Computed values

SevenNet-0 (machine-learned potential) gives Ag₈SeF₆ (space group #148) a bulk modulus of 53 GPa.
r²SCAN gives Ca₂Pt₄InSn₃ (space group #115) a volume-specific absorption cross-section σ_abs/V of a small sphere in H₂O (400–700 nm) of 29 μm²/μm³ and a volume-specific absorption cross-section σ_abs/V of a small sphere in H₂O (700–1350 nm) of 5.5 μm²/μm³.
PET-OMat-S (machine-learned potential) gives Ce3Ni2O6 (space group I4/mmm) a wavenumber of the lowest-lying optical phonon at the Brillouin zone centre (negative if imaginary) of 42.44 cm⁻¹.
r²SCAN predicts that NbRhIrZn (space group #216) has a volume-specific absorption cross-section σ_abs/V of a small sphere in H₂O (400–700 nm) of 6.8 μm²/μm³ and a volume-specific absorption cross-section σ_abs/V of a small sphere in H₂O (700–1350 nm) of 4.7 μm²/μm³.
a device simulation on DFT inputs predicts that Rb₂GeS₃ (space group #12) (light: sun, lifetime: 1, gap: HSE06, bands: semilocal, electron mobility: 11, hole mobility: 7.3, shift: -0.09) (remark: with an input set by hand) has a μn in the cell of 11.0 cm²/(V s) and a hole mobility μp in the solar cell of 7.3 cm²/(V s).
r²SCAN predicts that AgGaS₂ (space group #135) has a net magnetization of 0.00 μB per atom.
r²SCAN predicts that Sr₂Rh₃IrSb₄ (001) (space group #115) (outermost layer a half-occupied layer of Sr, subsurface Sb) has a vacuum work function of 2.20 eV.
r2SCAN+rVV10 gives Ba2AgSb3 (space group Fmmm) a number of 5p electrons per barium atom in filled states of 6.0, an occupied Ba 5p band centre relative to EF of -13.96 eV, a number of 4d electrons per silver atom in filled states of 9.8, an occupied Ag 4d band centre relative to EF of -5.22 eV, a number of 5s electrons per antimony atom in filled states of 1.8 and an occupied Sb 5s band centre relative to EF of -9.30 eV.
r²SCAN gives L12 TiCo₃ (space group #221) (remark: doubtful) a density of electronic states g(E) within roughly 0.4 eV on either side of the Fermi level of 0.747 states/eV per atom, a spin polarisation of the electronic states near the Fermi level of -89.70 % and a largest atomic spin magnetic moment of 1.281 Bohr magnetons.
r²SCAN gives ScWN₃ (space group #11) (at 300 K) a third-order force as a percentage of the second-order force for classical thermal displacements of 13, a % of heat-carrying phonon scattering from 4ph processes of 6 and a 100 × κC/(κP + κC) of 2.
LDA gives Ta₂Nb₅ (0001) (space group #166) (6.6 Å film) a density of electronic states g(E) within roughly 0.2 eV on either side of the Fermi level of 1.064 states/eV per atom.
r²SCAN predicts that MgB₂C₂ (space group #58) has a wavenumber of the highest-lying longitudinal polar phonon of 1275 cm⁻¹.
r²SCAN gives Zr₂Ni₃Al₅ (space group #36) a wavelength at the reflectance minimum of 400 nm and a dip reflectivity R_dip of 45 %.
r²SCAN gives RbK3Mg2Sn2 (space group Pm) a density of states effective mass for electrons of 0.59 mₑ, a Nc at 300 K of 1.1e+19 cm⁻³, an energy offset of the second conduction band from the first of 0.08 eV, a mh of 1.1 mₑ, a mdh* of 1.4 mₑ and a hole effective density of states (Nv) at 300 K of 4.2e+19 cm⁻³.
r2SCAN+rVV10 gives C₂H₂O₄Pb (space group #19) a C a-axis RMS displacement at 298 K of 0.127 angstrom, a √⟨u_b²⟩ of C at 298 K of 0.133 angstrom, a u_rms of C along c at 298 K of 0.133 angstrom, an O a-axis RMS displacement at 298 K of 0.142 angstrom, a √⟨u_b²⟩ of O at 298 K of 0.143 angstrom and a u_rms of O along c at 298 K of 0.161 angstrom.
r2SCAN+rVV10 with HSE06 band edges gives a substitutional phosphorus impurity at the sulfur site in 1T-HfS₂ a PL FWHM (300 K, electron capture, initial charge 0) of 0.39 eV.